Computed values

[r²SCAN] NaCa₂OsO₆ (#14): per-atom electron population of the occupied Os(5d) states = 4.8, osmium 5d band centre (filled states only, Fermi level at zero) = -6.57 eV, per-atom electron population of the occupied O(2p) states = 5.0, oxygen 2p band centre (filled states only, Fermi level at zero) = -3.57 eV
[r²SCAN] Ce2(CN2)N2 (P-3m1): per-atom electron population of the occupied Ce(5d) states = 1.8, normalized first moment of the occupied Ce 5d projected density of states about the VBM = -3.29 eV, per-atom electron population of the occupied Ce(4f) states = 0.9, normalized first moment of the occupied Ce 4f projected density of states about the VBM = -1.27 eV, per-atom electron population of the occupied C(2p) states = 1.9, normalized first moment of the occupied C 2p projected density of states about the VBM = -5.54 eV
[r²SCAN] V₅Cr₄ (#139): per-atom electron population of the occupied V(3d) states = 3.9, vanadium 3d band centre (filled states only, Fermi level at zero) = -1.53 eV, per-atom electron population of the occupied Cr(3d) states = 5.2, chromium 3d band centre (filled states only, Fermi level at zero) = -1.71 eV
[r²SCAN] YCo₃H₂ (#166): per-atom electron population of the occupied Y(4d) states = 2.3, yttrium 4d band centre (filled states only, Fermi level at zero) = -3.26 eV, per-atom electron population of the occupied Co(3d) states = 7.8, cobalt 3d band centre (filled states only, Fermi level at zero) = -2.55 eV, per-atom electron population of the occupied H(1s) states = 1.2, hydrogen 1s band centre (filled states only, Fermi level at zero) = -6.52 eV
[r²SCAN] La₂YAlO (#123): per-atom electron population of the occupied La(5d) states = 2.1, lanthanum 5d band centre (filled states only, Fermi level at zero) = -1.83 eV, per-atom electron population of the occupied La(4f) states = 0.1, lanthanum 4f band centre (filled states only, Fermi level at zero) = -2.24 eV, per-atom electron population of the occupied Y(4d) states = 1.8, yttrium 4d band centre (filled states only, Fermi level at zero) = -1.87 eV
[r²SCAN] KNaPdF6 (P312): per-atom electron population of the occupied K(3p) states = 6.0, normalized first moment of the occupied K 3p projected density of states about the VBM = -9.90 eV, per-atom electron population of the occupied Pd(4d) states = 7.5, normalized first moment of the occupied Pd 4d projected density of states about the VBM = -3.14 eV, per-atom electron population of the occupied F(2p) states = 5.6, normalized first moment of the occupied F 2p projected density of states about the VBM = -2.35 eV
[r²SCAN] CrCo5Ga4 (P4/mmm): per-atom electron population of the occupied Ga(4p) states = 2.4, gallium 4p band centre (filled states only, Fermi level at zero) = -4.51 eV
[r²SCAN] LaMn₂Si₃ (#63): per-atom electron population of the occupied Si(3p) states = 2.8, silicon 3p band centre (filled states only, Fermi level at zero) = -4.04 eV
[r²SCAN] LaMgPdSi2 (I-4m2): per-atom electron population of the occupied La(5d) states = 2.3, lanthanum 5d band centre (filled states only, Fermi level at zero) = -2.52 eV, per-atom electron population of the occupied La(4f) states = 0.2, lanthanum 4f band centre (filled states only, Fermi level at zero) = -1.89 eV, per-atom electron population of the occupied Pd(4d) states = 9.3, palladium 4d band centre (filled states only, Fermi level at zero) = -3.45 eV
[r²SCAN] Ca3CeNp2N6 (C2/m): per-atom electron population of the occupied Ce(5d) states = 1.7, normalized first moment of the occupied Ce 5d projected density of states about the VBM = -2.95 eV, per-atom electron population of the occupied Ce(4f) states = 0.9, normalized first moment of the occupied Ce 4f projected density of states about the VBM = -1.80 eV, per-atom electron population of the occupied Np(6d) states = 1.7, normalized first moment of the occupied Np 6d projected density of states about the VBM = -3.08 eV
[r²SCAN] NaEr(PO₄)F (#12): per-atom electron population of the occupied Er(5d) states = 1.1, normalized first moment of the occupied Er 5d projected density of states about the VBM = -3.46 eV, per-atom electron population of the occupied P(3p) states = 1.1, normalized first moment of the occupied P 3p projected density of states about the VBM = -4.76 eV, per-atom electron population of the occupied O(2p) states = 5.0, normalized first moment of the occupied O 2p projected density of states about the VBM = -2.37 eV
[r²SCAN] NiCuZnAl (#216): per-atom electron population of the occupied Al(3p) states = 3.0, aluminum 3p band centre (filled states only, Fermi level at zero) = -4.14 eV